Calculated properties

r2SCAN run on Zr5Pd9P7 (Amm2) finished: ħω_p = 1.44 eV, square root of the mean-square Fermi velocity = 2.08 ×10⁵ m/s, ρ_0λ product = 55.1 ×10⁻¹⁶ Ω m², lowest free-carrier plasma energy = 1.10 eV, ω_p,max = 1.64 eV, ρ × λ (best axis) = 43.6 ×10⁻¹⁶ Ω m²
r2SCAN run on CaLa2PdPt2Sn3 (Amm2) finished: ħω_p = 2.88 eV, square root of the mean-square Fermi velocity = 4.59 ×10⁵ m/s, ρ_0λ product = 30.2 ×10⁻¹⁶ Ω m², lowest free-carrier plasma energy = 2.53 eV, ω_p,max = 3.36 eV, ρ × λ (best axis) = 21.0 ×10⁻¹⁶ Ω m²
PBEsol run on SrCu2Si2 (I4/mmm) finished: shear modulus = 61 GPa, Young's modulus of elasticity = 151 GPa
HSE06+BSE run on GaVO4 (Cmcm), -0.75% uniaxial strain along [100] finished: binding energy E_bind of the lowest momentum-direct exciton = 1.103 eV, energy of the lowest optically active exciton = 3.973 eV, refractive index at 589 nm including excitonic effects = 2.150
HSE03 run on ZrPtSi (Pnma) finished: calculated electronic band gap = 0.00 eV
r2SCAN+rVV10 run on Tl4Ta2S11 (P-1) finished: elastic constant C24 = 1.2 GPa, elastic constant C25 = 2.7 GPa, elastic constant C26 = -3.9 GPa, elastic constant C34 = 1.6 GPa, elastic constant C35 = -4.8 GPa, elastic constant C36 = 1.6 GPa
PBEsol run on La2Pd2Sn(100) (P4/mbm), 3.9-Å-thick slab finished: γ_surf = 1.23 J/m^2
r2SCAN+rVV10 run on MnZnSb (P21/m) finished: net magnetic moment μ = 0.00 μB per atom
r2SCAN with spin–orbit coupling run on Fe5Rh4Pd (P4/mmm) finished: local orbital moment on Pd for spin quantisation along the c axis = 0.027 μ_B
r2SCAN+rVV10 run on CsAlP2Se2S5 (C2) finished: ΔE(VB1–VB2) = 0.08 eV
r2SCAN run on RbCd2F5 (Immm) finished: CBM effective mass = 0.48 mₑ
HSE06 run on RbSb(001) (P212121), 19.1-Å-thick slab finished: average distance from each atom to its closest neighbor = 3.261 Å, slab thickness between the outermost nuclei = 18.05 Å, minimum nearest-neighbour distance = 2.854 Å